Computed values

formula, symmetry, theory, remark, r63^ion [pm/V], r52^ion [pm/V], r41^ion [pm/V]
BaSrSiO4, P212121, r2SCAN meta-GGA, signs depend on the cell's orientation, 0.33, 0.11, -0.01